First-principles data

Calculations on BaSrAgSb (F-43m) with r²SCAN+rVV10 yield a conventional cell volume (Z = 4) of 528.0 Å³.

Calculations on IrRb₄S₄ (C2/m) with MACE-MPA-0 (machine-learned potential) (remark: not the ground state) yield a conventional cell volume of 597.4 Å³ and a number of atoms in the cell of 18.

With DFT (r2SCAN), we obtain for Ba2Mg6Sn3 (P-62m) a conventional cell volume of 327.5 Å³ and a number of formula units Z of 1.

Calculations on InCoIrSc (I4̄m2) with DFT (PBEsol) yield a conventional cell volume (8 atoms) of 123.5 Å³ and a volume per atom of 15.43 Å³.

Calculations on tetragonal silicon(IV) sulfide with r²SCAN+D3(BJ)-ATM yield a conventional cell volume of 261.0 Å³ and a number of atoms in the cell of 12.

With DFT (LDA), we obtain for cesium dibromoiodate(I) (P6₃/mmc) a conventional cell volume of 436.7 Å³ and a number of formula units Z of 2.

Calculations on ZrSnS4 (C2/m) with PET-OMAD-S+D3(BJ) (machine-learned potential) yield a conventional cell volume of 500.5 Å³ and a number of formula units Z of 4.

With DFT (LDA), we obtain for Al₄InN₅ (R3m) a conventional cell volume (hexagonal axes) of 334.1 Å³ and a number of formula units Z of 3.

Calculations on Al₃PAs₂ (I4̄m2) with DFT (LDA) yield a conventional cell volume of 258.2 Å³, a number of atoms in the cell of 12 and a volume per atom of 21.52 Å³.

With DFT (r2SCAN), we obtain for RbMoSbO6 (Imma) a conventional cell volume of 541.1 Å³ and a number of atoms in the cell of 36.

With MACE-MPA-0 (machine-learned potential), we obtain for defect chalcopyrite mercury gallium sulfide a conventional cell volume (14 atoms) of 334.6 Å³.

With r²SCAN+U, we obtain for NiPtO3 (Pna21) a conventional cell volume of 201.8 Å³ and a number of atoms in the cell of 20.

With DFT (r2SCAN), we obtain for LiBrF₄ (I4̄) a conventional cell volume of 181.1 Å³ and a number of formula units Z of 2.

Calculations on lutetium orthoarsenate (I4₁/a) with r²SCAN+rVV10 yield a conventional cell volume of 266.2 Å³, a number of formula units Z of 4 and a volume per atom of 11.09 Å³.

With DFT (PBEsol), we obtain for Ca4RuSi (P4/nmm) a conventional cell volume (12 atoms) of 365.5 Å³.

With DFT (r2SCAN), we obtain for Ba4Pt3CuAlSi3 (R3) a conventional cell volume (hexagonal axes) of 908.3 Å³ and a number of atoms in the cell of 36.

Calculations on BiCuK₆O₂ (Cmmm) with r²SCAN+rVV10 yield a conventional cell volume (Z = 2) of 554.8 Å³.

With vdW-DF-cx, we obtain for KBaSCl (R3m) a conventional cell volume (hexagonal axes, 24 atoms) of 776.4 Å³.

Calculations on α-PbMgNa₂ with DFT (PBEsol) yield a conventional cell volume (8 atoms) of 226.6 Å³.

Calculations on Zn₃Hg₃Cd₂Te₈ (P3m1) with r²SCAN+rVV10 yield a conventional cell volume of 514.6 Å³ and a number of formula units Z of 1.

With DFT (r2SCAN), we obtain for Ru₇Si₂O₁₂ (C2/c) a conventional cell volume (84 atoms) of 884.2 Å³.

With hybrid DFT (HSE06), we obtain for Mo₆V₄TiZr (C2/m) a conventional cell volume (24 atoms) of 361.0 Å³ and a volume per atom of 15.04 Å³.

With r²SCAN+U, we obtain for NiKO₂ (C2/m) a conventional cell volume of 94.32 Å³ and a number of atoms in the cell of 8.

Calculations on NbTeBr₂Cl (P2/c) with r²SCAN+D4 yield a conventional cell volume (20 atoms) of 589.6 Å³.

Calculations on MgMn3Fe8O16 (R3m) with r²SCAN+U yield a conventional cell volume (hexagonal axes, 84 atoms) of 919.8 Å³.

With hybrid DFT (HSE06), we obtain for Ag₂Ba (Cmmm) a conventional cell volume (6 atoms) of 184.9 Å³ and a volume per atom of 30.82 Å³.

Calculations on L12 PdAu3 (Pm-3m) with DFT (LDA) yield a conventional cell volume of 63.56 Å³, a number of atoms in the cell of 4 and a volume per atom of 15.89 Å³.

With DFT (r2SCAN), we obtain for ZnAuNiSc (F4̄3m) a conventional cell volume of 247.2 Å³ and a number of formula units Z of 4.

With DFT (PBEsol), we obtain for elemental tin (Pbam) a conventional cell volume (16 atoms) of 581.3 Å³ and a volume per atom of 36.33 Å³.

With r²SCAN+D3(BJ), we obtain for InBa₂O₃Br (P4/nmm) a conventional cell volume (14 atoms) of 278.8 Å³.

With DFT (r2SCAN), we obtain for AlInAg₂O₄ (P2/m) a conventional cell volume (8 atoms) of 102.5 Å³.

Calculations on CuCs₂Fr₂Br₃ (Cmmm) with hybrid DFT (HSE06) yield a conventional cell volume of 831.2 Å³ and a number of atoms in the cell of 16.